| crystal | symmetry | functional | remark | result |
|---|---|---|---|---|
| CaCu2Ga2 | P4/nmm, tetragonal | DFT (r2SCAN) | - | unit cell volume 174.1 Å³; number of atoms in the cell 10 |
| PbCaSb4O12 | P-31m, trigonal | DFT (PBEsol) | - | unit cell volume 251.2 Å³; number of formula units Z 1 |
| RbAgZrS3 | Cmcm | DFT (r2SCAN) | - | unit cell volume (24 atoms) 581.3 Å³ |
| moganite (SiO2) | - | BKS (force field) | doubtful | unit cell volume (Z = 12) 436.2 Å³ |
| Mg4Mn3Ga3 | Cmmm, orthorhombic | DFT (r2SCAN) | - | unit cell volume (Z = 4) 705.2 Å³ |
| Pd4Au3Sn | I4/mmm, tetragonal | DFT (r2SCAN) | - | unit cell volume 263.7 Å³; number of formula units Z 2; volume per atom 16.48 Å³ |
| NaNbMoO6 | Ima2, orthorhombic | r2SCAN+U | - | unit cell volume (36 atoms) 561.6 Å³ |
| Sn2BO3Br | P321, trigonal | mBEEF | - | unit cell volume 140.2 Å³; number of formula units Z 1 |
| tetragonal U3Si | - | rev-vdW-DF2 | - | unit cell volume (16 atoms) 304.6 Å³; volume per atom 19.04 Å³ |
| CaFe2As2 | I4/mmm, tetragonal | DFT (r2SCAN) | - | unit cell volume (10 atoms) 185.8 Å³ |
| Mg2AlCSb | P4/mmm | DFT (r2SCAN) | - | unit cell volume (Z = 1) 82.40 Å³ |
| GaB5As6 | Pmm2, orthorhombic | MACE-MPA-0 (machine-learned potential) | - | unit cell volume 180.7 Å³; number of formula units Z 1 |
| Mg2SnN | P63/mmc | DFT (r2SCAN) | - | unit cell volume 135.1 Å³; number of formula units Z 2; volume per atom 16.89 Å³ |
| La2Au4Zn2GaSn | C222 | mBEEF | - | unit cell volume 428.8 Å³; number of formula units Z 2 |
| LiCr2O4 | Pmc21 | r2SCAN+U | - | unit cell volume 133.1 Å³; number of atoms in the cell 14; volume per atom 9.510 Å³ |
| TiTa2N4 | R-3m | DFT (r2SCAN) | - | unit cell volume (hexagonal axes, Z = 3) 212.3 Å³ |
| Ru3Co2Ga5 | R-3m, rhombohedral | SevenNet-0 (machine-learned potential) | - | unit cell volume (hexagonal axes) 398.5 Å³; number of formula units Z 3; volume per atom 13.28 Å³ |
| Sr2Ag3Ga5 | Ibam, orthorhombic | DFT (r2SCAN) | - | unit cell volume 861.6 Å³; number of atoms in the cell 40; volume per atom 21.54 Å³ |
| HfMo3Ti2N6 | P3m1, trigonal | DFT (PBEsol) | - | unit cell volume (12 atoms) 119.9 Å³ |
| wolframite-type InTaO4 | - | r2SCAN+rVV10 | - | unit cell volume 143.9 Å³; number of formula units Z 2 |
| Hf3Zr9O23 | P1 | DFT (r2SCAN) | - | unit cell volume 421.0 Å³; number of formula units Z 1; volume per atom 12.03 Å³ |
| KIn2TaSe4 | I-42m, tetragonal | DFT (r2SCAN) | - | unit cell volume 497.3 Å³; number of atoms in the cell 16; volume per atom 31.08 Å³ |
| Pt | - | revTPSS | - | unit cell volume 60.04 Å³; number of atoms in the cell 4 |
| Co7Pt3 | C2/m, monoclinic | SevenNet-0 (machine-learned potential) | - | unit cell volume (Z = 2) 250.4 Å³; volume per atom 12.52 Å³ |